{"compound": "intermetallic MnGaAl2", "space_group": "I4/mmm", "method": "DFT-HSE06", "remark": "other calculations of this phase find no net moment", "magnetic moment per formula unit [μB]": 3.55}
{"compound": "barium manganese bismuth arsenide BaMn2BiAs", "space_group": "I4mm", "method": "DFT (LDA)", "remark": "not the ground state", "magnetic moment per formula unit [μB]": 4.0}
{"compound": "Rb2VBr4I2", "space_group": "C2/m", "method": "DFT-PBEsol", "remark": "another spin order may be lower", "magnetic moment per formula unit [μB]": 1.00}
{"compound": "Heusler Cu2ZrAl", "method": "DFT-r2SCAN", "magnetic moment per formula unit [μB]": 0.00}
{"compound": "potassium cadmium arsenide K4CdAs2", "space_group": "R-3m", "method": "DFT-r2SCAN", "magnetic moment per formula unit [μB]": 0.00}
{"compound": "hafnium nickel silicide Hf6Ni16Si7", "space_group": "Fm-3m", "method": "DFT-r2SCAN", "magnetic moment per formula unit [μB]": 0.00}
{"compound": "magnesium scandium hafnium telluride Mg3Sc6Hf2Te16", "space_group": "R3m", "method": "r2SCAN+rVV10", "magnetic moment per formula unit [μB]": 0.00}
{"compound": "Pu2Br3F2", "space_group": "C2/m", "method": "r2SCAN+rVV10", "magnetic moment per formula unit [μB]": 11.00}
{"compound": "Ce6Si4S17", "space_group": "P-1", "method": "DFT (LDA)", "magnetic moment per formula unit [μB]": 6.00}
{"compound": "intermetallic MnCoPtNi", "space_group": "P4/mmm", "method": "DFT-PBEsol", "remark": "another spin order may be lower", "magnetic moment per formula unit [μB]": 5.23}
{"compound": "tetragonal palladous oxide", "method": "DFT-r2SCAN", "magnetic moment per formula unit [μB]": 0.00}
{"compound": "scandium orthotantalate", "space_group": "P-42_1m", "method": "DFT-r2SCAN", "magnetic moment per formula unit [μB]": 0.00}